Calculated properties

Calculations on CaAgBi in P63mc (at 6 GPa) with DFT-HSE06 yield a calculated band gap of 0.15 eV.